{"formula": "YPt3Zn2", "sg": "P63/mmc", "xc": "r2SCAN", "electrons per atom (filled shells, Y 4d)": 2.1, "band centre from the Fermi level (filled shells, Y 4d) [eV]": -3.10, "electrons per atom (filled shells, Pt 5d)": 9.2, "band centre from the Fermi level (filled shells, Pt 5d) [eV]": -3.29, "electrons per atom (filled shells, Zn 3d)": 10, "band centre from the Fermi level (filled shells, Zn 3d) [eV]": -7.31}
{"formula": "Zn2GaTaN4", "sg": "Pmn2_1, orthorhombic", "case": "at a temperature of 300 K", "xc": "r2SCAN", "lattice thermal conductivity (a) [W/(m K)]": 40, "lattice thermal conductivity (b) [W/(m K)]": 35, "lattice thermal conductivity (c) [W/(m K)]": 44}
{"formula": "ZrV2Ru5B2", "sg": "P4/mbm, tetragonal", "xc": "r2SCAN", "plasma frequency [eV]": 2.42, "rms Fermi velocity [×10⁵ m/s]": 3.46, "resistivity times mean free path [×10⁻¹⁶ Ω m²]": 30.1, "lowest plasma frequency [eV]": 1.38, "highest plasma frequency [eV]": 3.71, "resistivity times mean free path along best axis [×10⁻¹⁶ Ω m²]": 13.1}
{"formula": "Sc4Mg5Zr", "sg": "P4/mmm, tetragonal", "xc": "r2SCAN", "states at the Fermi level per eV per atom of its element (Sc 3d)": 1.46, "states at the Fermi level per eV per atom of its element (Zr 4d)": 1.39}
{"formula": "ZrTiSi2", "sg": "Pmn21", "case": "double counting: fixed, bands: pbesol, kelvin: 600", "xc": "PBEsol+DMFT at 600 K with a fixed double counting", "magnetic ions' share of the states at the poorer edge of the gap by DMFT, taken as 0 if there is no gap or a wide band sets it [%]": 0.00}
{"formula": "NiAuAgIn", "sg": "I-4m2", "xc": "HISS", "remark": "doubtful: differences from other cells or methods may come from unequal k-meshes, smearings or other settings", "lowest optical phonon at the zone centre (negative if imaginary) [cm⁻¹]": 103.5}
{"formula": "Hf4Co5Zn", "sg": "P4/mmm, tetragonal", "xc": "r2SCAN", "states at the Fermi level [per eV per atom]": 0.48}
{"formula": "zinc-blende GeC", "sg": "F-43m, cubic", "case": "temperature: 300, mass of: Ge, mass: 28.1", "xc": "Boltzmann equation in r2SCAN+rVV10, with Ge's mass set to 28.1", "share of the lattice thermal conductivity that is tunnelling between modes at 300 K by the Boltzmann equation in r2SCAN, with one element's mass changed [%]": 0.69, "share of the heat-carrying phonons' scattering that is by four-phonon collisions at 300 K by the Boltzmann equation in r2SCAN, with one element's mass changed [%]": 1.5, "free path beyond which half of the heat is carried at 300 K by the Boltzmann equation in r2SCAN, with one element's mass changed [nm]": 687.3, "lattice thermal conductivity along a at 300 K by the Boltzmann equation in r2SCAN, with one element's mass changed [W/(m K)]": 360.73, "lattice thermal conductivity along b at 300 K by the Boltzmann equation in r2SCAN, with one element's mass changed [W/(m K)]": 360.73, "lattice thermal conductivity along c at 300 K by the Boltzmann equation in r2SCAN, with one element's mass changed [W/(m K)]": 360.73}
{"formula": "Mn2OF3", "sg": "Pnma, orthorhombic", "xc": "r2SCAN+U shifted to the HSE06 gap", "refractive index at long wavelengths": 1.75, "electronic permittivity": 3.05, "refractive index at 589 nm": 1.84, "birefringence at long wavelengths": 0.313, "birefringence at 589 nm": 0.434, "Abbe number": 6.6}
{"formula": "Y2Ni3PdGe4", "sg": "P-4m2, tetragonal", "xc": "r2SCAN", "interband ε2 (3 eV)": 10, "interband ε2 (5 eV)": 9.1}
{"formula": "amorphous Si54La35Mg11 oxide", "xc": "r2SCAN with HSE06's shift", "remark": "a learned potential made the glass", "refractive index at 633 nm": 1.738}
{"formula": "Ir", "case": "substitutional Co, 12.5% Co substitution", "xc": "PBEsol", "remark": "doubtful", "density of states within about 0.4 eV of the Fermi level [states/eV per atom]": 1.149, "net spin moment of the cell [μB]": 1.317, "largest spin moment on one atom [μB]": 0.965}
{"formula": "MnTi(BO3)2", "sg": "R-3", "xc": "r2SCAN+U and HSE06", "static dielectric constant": 15.4}
{"formula": "InAlO3", "sg": "P6_3/mmc, hexagonal", "case": "native O interstitial, at the chemical potential limit most favorable to the defect", "xc": "r2SCAN with HSE06 band edges", "remark": "further charges may be stable", "formation energy with Fermi level in mid gap [eV]": 3.35}
{"formula": "CsRb2HgF6", "sg": "P2_1/c, monoclinic", "xc": "r2SCAN", "sizes of spin moments (with spin-orbit coupling, Hg) [μB]": 0.33}
{"formula": "Mo2FeCo3", "sg": "P6_3/mmc, hexagonal", "xc": "r2SCAN", "nearest neighbours (Co–Co) [Å]": 2.32, "nearest neighbours (Fe–Co) [Å]": 2.36, "nearest neighbours (Mo–Co) [Å]": 2.68}
{"formula": "CsCe2AgS5", "sg": "I4/mcm, tetragonal", "xc": "r2SCAN+rVV10", "hole mass (in the ab plane) [m_e]": 0.94, "hole mass (along c) [m_e]": 0.88}
{"formula": "AgHg2InS4", "sg": "I-42m, tetragonal", "xc": "r2SCAN + SOC", "remark": "The undoped crystal's own electrons and holes change the coefficient by 10 μV/K or more up to 10¹⁹ per cm³ at 600 K and up to 10²⁰ at 900 K, and the second set's often at heavier doping and lower temperature too. Those values, of which some even have their sign reversed, hang on the gap, and on giving electrons and holes the same relaxation time. r2SCAN usually makes a gap too narrow. HSE06 gives these bands a gap of 0.90 eV", "undoped Seebeck coefficient (a, 300 K) [μV/K]": -352, "undoped Seebeck coefficient (a, 600 K) [μV/K]": -173, "undoped Seebeck coefficient (a, 900 K) [μV/K]": -122, "undoped Seebeck coefficient (c, 300 K) [μV/K]": -315, "undoped Seebeck coefficient (c, 600 K) [μV/K]": -168, "undoped Seebeck coefficient (c, 900 K) [μV/K]": -118}
{"formula": "CaTiTa(PO4)3", "sg": "R3c, rhombohedral", "xc": "r2SCAN+U", "distance to the next valence band of its spin [eV]": 0.00}
{"formula": "LiAgNpBr6", "sg": "P-31c", "xc": "r2SCAN+rVV10", "sizes of spin moments (with spin-orbit coupling, Np) [μB]": 2.83, "net spin moment (with spin-orbit coupling) [μB per formula unit]": 2.88}
{"formula": "K3CoBr5", "sg": "I4/mcm, tetragonal", "xc": "r2SCAN+U+rVV10", "volume [Å³/atom]": 31.0}
{"formula": "CuCl3", "sg": "C2/m, monoclinic", "case": "uniaxial strain ε = -3.6% along [001]", "xc": "MACE-MPA-0+D3(BJ) (machine-learned potential)", "volume [Å³/atom]": 21.6}
{"formula": "rhombohedral AlF3(01-12) deposited on trigonal GeO2(10-11)", "xc": "r2SCAN+rVV10", "work of separation [J/m²]": 0.967, "shortest distance across [Å]": 1.71, "interface dipole [eV]": 2.05}
{"formula": "PdAu2Sb4", "sg": "C2/m", "xc": "r2SCAN", "permittivity at 633 nm (ε1)": -16, "permittivity at 633 nm (ε2)": 26}